Calculations on NbBr5 (niobium pentabromide) in P-1, triclinic with r2SCAN+rVV10 yield an electric field gradient Vzz at the Br site of -27.49 10²¹ V/m², a field-gradient asymmetry (Vxx − Vyy)/Vzz at the Br nucleus of 0.24, a bromine-79 nuclear quadrupole resonance (NQR) frequency of 103.6 MHz and a CQ(⁷⁹Br) of 205.2 MHz.